{"formula": "orthorhombic Hf₂Si₂CGe₃", "sg": "No. 35", "xc": "r²SCAN", "volume of the unit cell (16 atoms) [Å³]": 294.6}
{"formula": "tetragonal Cu₂InAlTe₄", "sg": "No. 82", "xc": "HSE", "unit cell volume [Å³]": 465.7, "number of formula units Z": 2}
{"formula": "tetragonal Ta₅Mn₄Ir", "sg": "No. 123", "xc": "PET-OMat-S (machine-learned potential)", "unit-cell volume [Å³]": 147.4, "number of formula units Z": 1}
{"formula": "monoclinic V₂Rh₅Pt₅", "sg": "No. 12", "xc": "r²SCAN", "volume of the conventional unit cell [Å³]": 340.1, "number of formula units Z": 2}
{"formula": "cubic W₃Fe", "sg": "No. 225", "xc": "revTPSS", "remark": "not the ground state", "conventional cell volume (Z = 4) [Å³]": 231.3}
{"formula": "orthorhombic NaIn(TeO₃)₂", "sg": "No. 61", "xc": "optB86b-vdW", "conventional cell volume (Z = 8) [Å³]": 1202}
{"formula": "hexagonal CaPd₂Al₃", "sg": "No. 191", "xc": "r²SCAN", "cell volume V [Å³]": 107.4, "number of formula units Z": 1}
{"formula": "rhombohedral CdMg₂S₂Se", "sg": "No. 160", "xc": "GGA-PBEsol", "unit cell volume (hexagonal axes) [Å³]": 438.9, "number of atoms in the cell": 18, "volume per atom [Å³]": 24.38}
{"formula": "Mo3Ga2Ge4", "sg": "Fdd2", "xc": "r2SCAN+rVV10", "unit cell volume (72 atoms) [Å³]": 1077}
{"formula": "YNi2Si3", "sg": "I4/mmm", "xc": "r²SCAN", "unit cell volume (24 atoms) [Å³]": 360.2, "volume per atom [Å³]": 15.01}
{"formula": "tetragonal Sc₂BiO", "sg": "No. 129", "xc": "r2SCAN+rVV10", "unit cell volume (8 atoms) [Å³]": 158.8}
{"formula": "orthorhombic MnTe", "sg": "No. 36", "xc": "r²SCAN", "unit cell volume (8 atoms) [Å³]": 252.1}
{"formula": "SrPdSi3", "sg": "I4mm", "xc": "r²SCAN", "unit cell volume [Å³]": 186.0, "number of formula units Z": 2}
{"formula": "spinel LiTi₂O₄", "sg": "No. 227", "xc": "MS2", "unit cell volume (56 atoms) [Å³]": 586.3}
{"formula": "alpha-AgGaO2", "sg": "R-3m", "xc": "LAK", "cell volume V (hexagonal axes) [Å³]": 150.7, "number of atoms in the cell": 12}
{"formula": "orthorhombic Ba₂Bi₂O₅", "sg": "No. 46", "xc": "PET-OMat-S (machine-learned potential)", "unit cell volume [Å³]": 731.0, "number of atoms in the cell": 36, "volume per atom [Å³]": 20.30}
{"formula": "Fe3O2(PO4)(OH)", "sg": "P1", "xc": "r2SCAN+U+rVV10", "cell volume V [Å³]": 128.2, "number of formula units Z": 1, "volume per atom [Å³]": 10.68}
{"formula": "tetragonal CuBe₂GaTe₄", "sg": "No. 121", "xc": "r2SCAN+rVV10", "volume of the conventional unit cell (16 atoms) [Å³]": 393.6}
{"formula": "Ti2Cu3Ga", "sg": "R-3m", "xc": "r²SCAN", "cell volume V (hexagonal axes) [Å³]": 248.7, "number of atoms in the cell": 18}
{"formula": "rhombohedral Li₄SrP₂", "sg": "No. 166", "xc": "LAK", "cell volume V (hexagonal axes, Z = 3) [Å³]": 375.3}
{"formula": "tetragonal HfTa₂N", "sg": "No. 129", "xc": "vdW-DF", "cell volume [Å³]": 125.4, "number of atoms in the cell": 8}
{"formula": "monoclinic VFeB₈", "sg": "No. 10", "xc": "MACE-MPA-0 (machine-learned potential)", "volume of the conventional unit cell [Å³]": 74.48, "number of atoms in the cell": 10}
{"formula": "tetragonal Pb₃Zn₂Te₅", "sg": "No. 119", "xc": "r2SCAN+rVV10", "unit-cell volume [Å³]": 759.0, "number of formula units Z": 2}
{"formula": "tetragonal Ba₃SrCa₂", "sg": "No. 123", "xc": "r²SCAN", "unit cell volume (6 atoms) [Å³]": 340.1}
{"formula": "monoclinic SrTa₂As₂O₁₁", "sg": "No. 8", "xc": "PET-MAD-S 1.6 (machine-learned potential)", "cell volume [Å³]": 468.0, "number of atoms in the cell": 32}
{"formula": "Fe7Al2", "sg": "P-3m1", "xc": "r2SCAN+rVV10", "unit-cell volume [Å³]": 107.3, "number of formula units Z": 1}
{"formula": "monoclinic CdHfO₃", "sg": "No. 12", "xc": "GGA-PBEsol", "remark": "doubtful", "cell volume [Å³]": 271.4, "number of atoms in the cell": 20, "volume per atom [Å³]": 13.57}
{"formula": "tetragonal Pb₂B₂SiO₇", "sg": "No. 113", "xc": "r²SCAN", "cell volume V (Z = 2) [Å³]": 277.6}
{"formula": "ilmenite-type MgGeO3", "sg": "R-3", "xc": "BLYP", "conventional cell volume (hexagonal axes) [Å³]": 318.4, "number of atoms in the cell": 30}
{"formula": "monoclinic Ba₄UN₄", "sg": "No. 12", "xc": "r2SCAN+rVV10", "cell volume (Z = 2) [Å³]": 470.2}
{"formula": "CsPt4Si4", "sg": "I4/m", "xc": "r²SCAN", "conventional cell volume (Z = 2) [Å³]": 345.4}
{"formula": "rhombohedral Mg₃Hg₂Te₅", "sg": "No. 160", "xc": "DFT-LDA", "volume of the conventional unit cell (hexagonal axes) [Å³]": 1002, "number of formula units Z": 3}